copper indium fluoride CuInF₆ in R-3; r2SCAN and HSE06; highest polar longitudinal frequency: 621 cm-1
silver copper gallium selenide AgCuGa₂Se₄ in I-4; DFT (r2SCAN); highest polar longitudinal frequency: 264 cm-1
germanium monoxide in Pca2₁; r2SCAN and r2SCAN+rVV10; highest polar longitudinal frequency: 657 cm-1
lanthanum cobalt gallium oxide La₂CoGaO₆ in R-3; r2SCAN+U; highest polar longitudinal frequency: 686 cm-1
nickel scandium fluoride NiScF₆ in R-3; r2SCAN+U and PBEsol+U; highest polar longitudinal frequency: 647 cm-1
Pr(HF)(BF₄)₂F in P2₁/m; DFT (r2SCAN); highest polar longitudinal frequency: 3342 cm-1
Cs₂KCo(CN)₆ in P2₁/c; DFT (r2SCAN); highest polar longitudinal frequency: 2178 cm-1
BaMgAsF in P4/nmm; DFT (r2SCAN); highest polar longitudinal frequency: 331 cm-1
MgHgSe2 in Cm; r2SCAN and r2SCAN+rVV10; highest polar longitudinal frequency: 315 cm-1
MnPdTeO₆ in P-31c; r2SCAN+U and HSE06; highest polar longitudinal frequency: 687 cm-1
Ag2CuPS4 in I-4; DFT (r2SCAN); highest polar longitudinal frequency: 507 cm-1
Li₃Zn₂SbO₆ in C2/m; DFT (r2SCAN); highest polar longitudinal frequency: 682 cm-1
Zn2(SeO3)F2 in Pnma; DFT (r2SCAN); highest polar longitudinal frequency: 827 cm-1
Ba6Nb2O11 in P1; DFT (r2SCAN); highest polar longitudinal frequency: 756 cm-1
Y₂VO₄(PO₄) in I-4m2; DFT (r2SCAN); highest polar longitudinal frequency: 1104 cm-1
half-Heusler HfPtSn; DFT (r2SCAN); highest polar longitudinal frequency: 187 cm-1
Cu₂BeSiSe₄ in I-42m; DFT (r2SCAN); highest polar longitudinal frequency: 522 cm-1
Ba₂SeS₆ in P-1; r2SCAN and r2SCAN+rVV10; highest polar longitudinal frequency: 478 cm-1
gallium rhodium sulfide GaRhS₃ in Pnma; DFT (r2SCAN); highest polar longitudinal frequency: 417 cm-1
sodium cadmium oxide Na₁₄Cd₂O₉ in P-3; DFT (r2SCAN); highest polar longitudinal frequency: 493 cm-1
Pb3Zn3(TeO6)(PO4)2 in P321; DFT (r2SCAN); highest polar longitudinal frequency: 1101 cm-1
AgTa(PO4)2 in C2/m; DFT (r2SCAN); highest polar longitudinal frequency: 1281 cm-1
barium iridium oxide Ba₅Ir₂O₉ in P321; DFT (r2SCAN); highest polar longitudinal frequency: 633 cm-1
silver aluminum telluride in Pmn2₁; r2SCAN and r2SCAN+rVV10; highest polar longitudinal frequency: 373 cm-1
AgBi2F12 in P-1; r2SCAN+rVV10 and HSE06; highest polar longitudinal frequency: 614 cm-1
Ag2MnGeSe4 in Pmn21; r2SCAN+rVV10 and PBEsol+U; highest polar longitudinal frequency: 287 cm-1
potassium trifluoroargentate(II) in Pnma; PBEsol+U; highest polar longitudinal frequency: 473 cm-1
barium zincate in P3₁21; DFT (r2SCAN); highest polar longitudinal frequency: 630 cm-1
half-Heusler TaIrGe; DFT (r2SCAN); highest polar longitudinal frequency: 246 cm-1
PtSeS in C2/m; r2SCAN and r2SCAN+rVV10; highest polar longitudinal frequency: 336 cm-1
γ′-gallium selenide in R-3m; r2SCAN and r2SCAN+rVV10; highest polar longitudinal frequency: 253 cm-1
In3GaO6 in R-3; DFT (r2SCAN); highest polar longitudinal frequency: 645 cm-1